DFT results

cubic CsSnCl3 (Pm-3m) was studied in HSE06 + spin-orbit coupling, where its undoped Seebeck coefficient with scattering by density of states (600 K) equals 562 μV/K and its undoped Seebeck coefficient with scattering by density of states (900 K) equals 416 μV/K.
cubic BaPdSi (No. 198) was studied in r²SCAN + spin-orbit coupling (remark: The undoped crystal's own electrons and holes change the coefficient by 10 μV/K or more up to 10²¹ per cm³ at 300 K, up to 10²¹ at 600 K and up to 10²¹ at 900 K, and the second set's often at heavier doping and lower temperature too. Those values hang on the overlap, and on giving electrons and holes the same relaxation time. HSE06 gives these bands no gap), where its undoped Seebeck coefficient with scattering by density of states (300 K) equals -6 μV/K, its undoped Seebeck coefficient with scattering by density of states (600 K) equals -12 μV/K and its undoped Seebeck coefficient with scattering by density of states (900 K) equals -16 μV/K.
Within HSE06 + spin-orbit coupling, half-Heusler HfIrSb (No. 216) is found to have a undoped Seebeck coefficient with scattering by density of states (900 K) of -632 μV/K.
tetragonal Cu3PO4 (No. 121) was studied in HSE06 + spin-orbit coupling, where its undoped Seebeck coefficient with scattering by density of states (900 K) equals -684 μV/K.
Within r²SCAN + spin-orbit coupling, tetragonal LaAg2BiO2Se2 (No. 99) (remark: The undoped crystal's own electrons and holes change the coefficient by 10 μV/K or more up to 10¹⁸ per cm³ at 600 K and up to 10²⁰ at 900 K, and the second set's often at heavier doping and lower temperature too. Those values, of which some even have their sign reversed, hang on the gap, and on giving electrons and holes the same relaxation time. r2SCAN usually makes a gap too narrow. HSE06 gives these bands a gap of 0.92 eV) is found to have a undoped Seebeck coefficient with scattering by density of states (300 K) of -912 μV/K, a undoped Seebeck coefficient with scattering by density of states (600 K) of -441 μV/K and a undoped Seebeck coefficient with scattering by density of states (900 K) of -285 μV/K.
Within HSE06 + spin-orbit coupling, tetragonal Ag2SiP2 (No. 122) is found to have a undoped Seebeck coefficient with scattering by density of states (600 K) of -140 μV/K and a undoped Seebeck coefficient with scattering by density of states (900 K) of -166 μV/K.
Cd2ZnO3 (Imm2) was studied in HSE06 + spin-orbit coupling, where its undoped Seebeck coefficient with scattering by density of states (900 K) equals -668 μV/K.
Within HSE06 + spin-orbit coupling, rhombohedral Zr2Al4C5 (No. 166) is found to have a undoped Seebeck coefficient with scattering by density of states (300 K) of -41 μV/K, a undoped Seebeck coefficient with scattering by density of states (600 K) of -62 μV/K and a undoped Seebeck coefficient with scattering by density of states (900 K) of -72 μV/K.
Within HSE06 + spin-orbit coupling, monoclinic Bi3CuS5 (No. 12) is found to have a undoped Seebeck coefficient with scattering by density of states (300 K) of -18 μV/K, a undoped Seebeck coefficient with scattering by density of states (600 K) of -79 μV/K and a undoped Seebeck coefficient with scattering by density of states (900 K) of -114 μV/K.
Within r²SCAN + spin-orbit coupling, orthorhombic ordered BaTe0.75Se0.25 (No. 65) is found to have a undoped Seebeck coefficient with scattering by density of states (900 K) of -499 μV/K.
Within r²SCAN + spin-orbit coupling, triclinic C5H5N2NaO4 (No. 2) is found to have a undoped Seebeck coefficient with scattering by density of states (900 K) of 433 μV/K.
Within HSE06 + spin-orbit coupling, monoclinic BaAg2SiTe2Se2 (No. 5) is found to have a undoped Seebeck coefficient with scattering by density of states (600 K) of 168 μV/K and a undoped Seebeck coefficient with scattering by density of states (900 K) of 130 μV/K.
BiCdSe2I (C2/m) was studied in r²SCAN + spin-orbit coupling (remark: The undoped crystal's own electrons and holes change the coefficient by 10 μV/K or more up to 10¹⁸ per cm³ at 900 K, and the second set's often at heavier doping and lower temperature too. Those values hang on the gap, and on giving electrons and holes the same relaxation time. r2SCAN usually makes a gap too narrow. HSE06 gives these bands a gap of 1.58 eV), where its undoped Seebeck coefficient with scattering by density of states (600 K) equals -641 μV/K and its undoped Seebeck coefficient with scattering by density of states (900 K) equals -551 μV/K.
Within r²SCAN + spin-orbit coupling, rhombohedral SnS2 (No. 166) is found to have a undoped Seebeck coefficient with scattering by density of states (900 K) of -977 μV/K.
In4As3P (P-43m) was studied in r²SCAN + spin-orbit coupling (remark: The undoped crystal's own electrons and holes change the coefficient by 10 μV/K or more up to 10¹⁸ per cm³ at 600 K and up to 10¹⁹ at 900 K, and the second set's often at heavier doping and lower temperature too. Those values, of which some even have their sign reversed, hang on the gap, and on giving electrons and holes the same relaxation time. r2SCAN usually makes a gap too narrow. HSE06 gives these bands a gap of 0.57 eV), where its undoped Seebeck coefficient with scattering by density of states (300 K) equals -414 μV/K, its undoped Seebeck coefficient with scattering by density of states (600 K) equals -184 μV/K and its undoped Seebeck coefficient with scattering by density of states (900 K) equals -118 μV/K.
orthorhombic ordered SnSe0.5S0.5 (No. 31) was studied in HSE06 + spin-orbit coupling, where its undoped Seebeck coefficient with scattering by density of states (600 K) equals -659 μV/K and its undoped Seebeck coefficient with scattering by density of states (900 K) equals -413 μV/K.
SrBiO3 (P21/c) was studied in r²SCAN + spin-orbit coupling (remark: The undoped crystal's own electrons and holes change the coefficient by 10 μV/K or more up to 10¹⁸ per cm³ at 600 K and up to 10¹⁹ at 900 K, and the second set's often at heavier doping and lower temperature too. Those values, of which some even have their sign reversed, hang on the gap, and on giving electrons and holes the same relaxation time. r2SCAN usually makes a gap too narrow. HSE06 gives these bands a gap of 1.06 eV), where its undoped Seebeck coefficient with scattering by density of states (600 K) equals -499 μV/K and its undoped Seebeck coefficient with scattering by density of states (900 K) equals -332 μV/K.
Within r²SCAN + spin-orbit coupling, CdPo (F-43m) (remark: The undoped crystal's own electrons and holes change the coefficient by 10 μV/K or more up to 10¹⁹ per cm³ at 300 K, up to 10¹⁹ at 600 K and up to 10²⁰ at 900 K, and the second set's often at heavier doping and lower temperature too. Those values, of which some even have their sign reversed, hang on the gap, and on giving electrons and holes the same relaxation time. r2SCAN can close a real gap. HSE06 gives these bands no gap) is found to have a undoped Seebeck coefficient with scattering by density of states (300 K) of -97 μV/K, a undoped Seebeck coefficient with scattering by density of states (600 K) of -88 μV/K and a undoped Seebeck coefficient with scattering by density of states (900 K) of -80 μV/K.
tetragonal GeTe2 (No. 122) was studied in r²SCAN + spin-orbit coupling (remark: The undoped crystal's own electrons and holes change the coefficient by 10 μV/K or more up to 10¹⁹ per cm³ at 600 K and up to 10²⁰ at 900 K, and the second set's often at heavier doping and lower temperature too. Those values, of which some even have their sign reversed, hang on the gap, and on giving electrons and holes the same relaxation time. r2SCAN usually makes a gap too narrow. HSE06 gives these bands a gap of 0.61 eV), where its undoped Seebeck coefficient with scattering by density of states (300 K) equals 161 μV/K, its undoped Seebeck coefficient with scattering by density of states (600 K) equals 17 μV/K and its undoped Seebeck coefficient with scattering by density of states (900 K) equals -38 μV/K.
Within r²SCAN + spin-orbit coupling, monoclinic Ag2ZnSnTe3S (No. 8) (remark: The undoped crystal's own electrons and holes change the coefficient by 10 μV/K or more up to 10¹⁹ per cm³ at 300 K, up to 10²⁰ at 600 K and up to 10²⁰ at 900 K, and the second set's often at heavier doping and lower temperature too. Those values, of which some even have their sign reversed, hang on the gap, and on giving electrons and holes the same relaxation time. r2SCAN usually makes a gap too narrow. HSE06 gives these bands a gap of 0.39 eV) is found to have a undoped Seebeck coefficient with scattering by density of states (300 K) of -77 μV/K, a undoped Seebeck coefficient with scattering by density of states (600 K) of -47 μV/K and a undoped Seebeck coefficient with scattering by density of states (900 K) of -43 μV/K.
Within r²SCAN + spin-orbit coupling, ScAl2CON (R-3m) (remark: The undoped crystal's own electrons and holes change the coefficient by 10 μV/K or more up to 10¹⁹ per cm³ at 600 K and up to 10²⁰ at 900 K, and the second set's often at heavier doping and lower temperature too. Those values hang on the gap, and on giving electrons and holes the same relaxation time. r2SCAN usually makes a gap too narrow. HSE06 gives these bands a gap of 1.08 eV) is found to have a undoped Seebeck coefficient with scattering by density of states (300 K) of 682 μV/K, a undoped Seebeck coefficient with scattering by density of states (600 K) of 413 μV/K and a undoped Seebeck coefficient with scattering by density of states (900 K) of 302 μV/K.